Computed values

Mg4TiAg [P4/mmm, No. 123] by PET-MAD-S 1.6 (machine-learned potential) -> volume of the conventional unit cell 118.7 Å³, number of atoms in the cell 6
Ba3HfZrO7 [Cmcm, No. 63] by MACE-MPA-0 (machine-learned potential) -> volume of the conventional unit cell (48 atoms) 789.7 Å³
NaCl-type lanthanum monotelluride by DFT (LDA) -> volume of the conventional unit cell 255.3 Å³, number of atoms in the cell 8
K2CaF4 [Pbam, No. 55] by r2SCAN+rVV10 -> volume of the conventional unit cell (14 atoms) 240.4 Å³
H3SiAsO6 [P63] by r2SCAN+rVV10 -> volume of the conventional unit cell (22 atoms) 180.4 Å³, volume per atom 8.200 Å³
MgZn2Te3 [P3m1, No. 156] by PET-OMAD-S (machine-learned potential) -> volume of the conventional unit cell (12 atoms) 356.1 Å³
SrAg2SiTe4 [I222] by hybrid DFT (HSE06) -> volume of the conventional unit cell 498.9 Å³, number of formula units Z 2, volume per atom 31.18 Å³
Sc6Mg6ReAu11Sn12 [Pm, No. 6] by DFT (r2SCAN) -> volume of the conventional unit cell (36 atoms) 808.9 Å³
Ti4RhPd [P4/mmm, No. 123] by DFT (r2SCAN) -> volume of the conventional unit cell 93.42 Å³, number of formula units Z 1
SrEuVO2Br2 [I4mm] by r2SCAN+U -> volume of the conventional unit cell 278.5 Å³, number of atoms in the cell 14
ordered Sr0.75Ca1.25As [C2, No. 5] by DFT-PBEsol -> volume of the conventional unit cell (24 atoms) 680.8 Å³
InTeI [Pmn21, No. 31] by r2SCAN+rVV10 -> volume of the conventional unit cell 234.8 Å³, number of formula units Z 2